Simulation summary

| compound | space group | theory | remark | result |
|---|---|---|---|---|
| hexagonal PrRh2IrB2 | P6_222 | r2SCAN+rVV10 | - | conventional cell volume (18 atoms) 243.5 Å³; volume per atom 13.53 Å³ |
| monoclinic Li2HfO3 | C2/c | r2SCAN+rVV10 | - | unit cell volume 235.4 Å³; number of atoms in the cell 24 |
| tetragonal Zr2Fe | I4/mcm | vdW-DF3-opt2 | - | conventional cell volume (12 atoms) 218.5 Å³ |
| tetragonal Ba2Sb | I4/mmm | r2SCAN+rVV10 | - | conventional cell volume (Z = 4) 511.1 Å³ |
| monoclinic Ba16Hf8S35 | C2 | r2SCAN+rVV10 | - | volume of the conventional unit cell 3200 Å³; number of atoms in the cell 118 |
| trigonal TiO2 | P3_221 | SevenNet-l3i5 (machine-learned potential) | - | unit-cell volume 181.9 Å³; number of atoms in the cell 9; volume per atom 20.21 Å³ |
| rhombohedral Pb3Zn2Te5 | R3m | r2SCAN+rVV10+SOC | - | unit cell volume (hexagonal axes, Z = 3) 978.9 Å³ |
| δ-VN | - | r2SCANh | - | conventional cell volume (8 atoms) 73.04 Å³ |
| Cd4BeTe5 | Imm2 | DFT (PBEsol) | - | volume of the conventional unit cell 627.3 Å³; number of atoms in the cell 20 |
| SrCo3O4 | P4/mmm | DFT (PBEsol) | - | unit cell volume (8 atoms) 101.4 Å³ |
| tetragonal Sc8MnFeAl6 | I4/mmm | PET-OMat-S (machine-learned potential) | - | unit-cell volume (Z = 2) 588.8 Å³ |
| trigonal MnZnOS | P3m1 | DFT (PBE) | - | unit-cell volume 67.16 Å³; number of atoms in the cell 4 |
| otavite (CdCO3) | R-3c | PET-OMAD-S (machine-learned potential) | - | conventional cell volume (hexagonal axes) 343.1 Å³; number of formula units Z 6; volume per atom 11.44 Å³ |
| CuSnO2 | C2/m | MACE-MPA-0+D3(BJ) (machine-learned potential) | - | unit cell volume 280.6 Å³; number of formula units Z 4 |
| tetragonal Sc2SbO2 | I4/mmm | BEEF-vdW | - | volume of the conventional unit cell 170.9 Å³; number of formula units Z 2 |
| tetragonal ScTiAg8 | P4/m | OFR2 | - | cell volume 168.3 Å³; number of atoms in the cell 10 |
| trigonal Zr5SSe8Te | P3m1 | rev-vdW-DF2 | - | volume of the unit cell 379.4 Å³; number of atoms in the cell 15 |
| Nb2CIn MAX phase | - | DFT (PBEsol) | - | unit cell volume (8 atoms) 123.9 Å³ |
| rhombohedral ScSbSeTe2 | R3m | vdW-DF-C09 | - | unit cell volume (hexagonal axes) 428.5 Å³; number of formula units Z 3 |
| cubic Zr2Ag3PdSn2 | Pn-3m | MACE-MPA-0 (machine-learned potential) | - | unit cell volume (16 atoms) 310.4 Å³ |
| trigonal VBr3 | P-31m | r2SCAN+rVV10 | - | cell volume (Z = 2) 219.8 Å³ |
| triclinic NaVWO6 | P-1 | r2SCAN meta-GGA | - | unit-cell volume (18 atoms) 231.7 Å³ |
| HfZrAlN3 | P3m1 | DFT (PBE) | - | conventional cell volume (6 atoms) 65.38 Å³ |
| cubic ZrIn6 | Fm-3m | HSE06 hybrid DFT | - | unit-cell volume 700.9 Å³; number of formula units Z 4 |
| monoclinic MgCuSTe | Cc | DFT (PBEsol) | - | unit-cell volume (Z = 4) 360.4 Å³ |
| tetragonal LaPr4Ga | P4/mmm | r2SCAN meta-GGA | - | cell volume (Z = 1) 202.1 Å³ |
| rhombohedral CuSnS3 | R-3 | DFT-LDA | doubtful: it relaxed to a cell whose proportions differ from the given one's by over 8% | conventional cell volume (hexagonal axes) 573.9 Å³; number of formula units Z 6; volume per atom 19.13 Å³ |
| TaSi4C3Ge2 | P3m1 | rVV10 | - | conventional cell volume 147.1 Å³; number of atoms in the cell 10 |
| Cu3Au-type Pt3Ni | - | PET-OMat-S (machine-learned potential) | - | volume of the unit cell (4 atoms) 58.08 Å³ |
| triclinic IrICl2 | P-1 | r2SCAN+rVV10 | - | unit-cell volume (Z = 2) 208.0 Å³ |
| orthorhombic Ti4TaV3Mn2 | Amm2 | r2SCAN meta-GGA | - | volume of the conventional unit cell (20 atoms) 290.3 Å³ |
| rhombohedral KNa2P | R3m | r2SCAN meta-GGA | - | unit cell volume (hexagonal axes, Z = 3) 362.2 Å³ |